First-principles data

According to r2SCAN+rVV10, rhombohedral CsICl₂ (cesium dichloroiodide) in R3̄m, #166 has a me* (DOS) of 2.9 m₀, a 300 K effective density of conduction-band states NC of 1.2e+20 cm^-3, an energy of the next conduction band above the lowest one of 3.50 eV, an effective mass of a hole (m*h) of 1.5 m₀, a density of states effective mass of holes of 3.9 m₀ and a Nv at 300 K of 1.9e+20 cm^-3.
At the GGA-PBEsol level, trigonal HfSn₂O₆ in P3̄1m, #162 (+2.4% [0001] uniaxial strain) shows a lowest ω_opt(Γ) (< 0 if imaginary) of 100.3 1/cm, an ε∞ (isotropic average) of 4.668, a directionally averaged long-wavelength refractive index of 2.160 and a ne − no of -0.040.